cubic CuCr$_2$Te$_4$ (Fd$\bar{3}$m, no. 227) by r2SCAN → volume of the conventional unit cell 1406 Å³, number of atoms in the cell 56, volume per atom 25.11 Å³
orthorhombic SmAgGe (Cmc2$_1$, no. 36) by PBEsol → unit-cell volume (12 atoms) 263.4 Å³
Gd2ThSi6 (P6/mmm) by r2SCAN → volume of the conventional unit cell (9 atoms) 177.9 Å³, volume per atom 19.77 Å³
Ca6HfSe2S6 (Fm-3m) by rev-vdW-DF2 → cell volume V (60 atoms) 1477 Å³
tetragonal KYSn$_2$O$_6$ (I$\bar{4}$2m, no. 121) by MACE-MPA-0 (machine-learned potential) → cell volume 265.0 Å³, number of formula units Z 2
cubic NaPN$_2$ (Fd$\bar{3}$m, no. 227) by HSE06 → unit cell volume (Z = 8) 394.7 Å³
trigonal LiPdGaF$_6$ (P$\bar{3}$1c, no. 163) by PBEsol → unit cell volume (Z = 2) 203.9 Å³
triclinic Cs$_2$Cr$_2$Te$_3$ (P$\bar{1}$, no. 2) by r2SCAN → unit cell volume (Z = 4) 1149 Å³, volume per atom 41.05 Å³
monoclinic Al$_2$HfTe$_5$ (C2/m, no. 12) by r2SCAN+rVV10 → unit cell volume 3105 Å³, number of atoms in the cell 96
tetragonal KRu$_2$P$_2$ (I4/mmm, no. 139) by r2SCAN → unit-cell volume (10 atoms) 202.4 Å³
tetragonal HfWO$_4$ (P4/mmm, no. 123) by PBEsol → volume of the unit cell (6 atoms) 60.63 Å³
rhombohedral LuHfN$_2$ (R$\bar{3}$m, no. 166) by r2SCAN → unit cell volume (hexagonal axes) 147.4 Å³, number of atoms in the cell 12
rhombohedral ordered Sr$_{0.5}$Ca$_{0.5}$Se (R$\bar{3}$m, no. 166) by r2SCAN → volume of the conventional unit cell (hexagonal axes) 341.3 Å³, number of atoms in the cell 12
α-Cr by MEAM (force field) → volume of the unit cell (2 atoms) 23.91 Å³
SrTl (Pm-3m) by PBEsol (remark: doubtful) → unit-cell volume 65.21 Å³, number of formula units Z 1
trigonal Pb$_2$CdBeSe$_4$ (P3m1, no. 156) by PBEsol → unit-cell volume (8 atoms) 230.1 Å³, volume per atom 28.77 Å³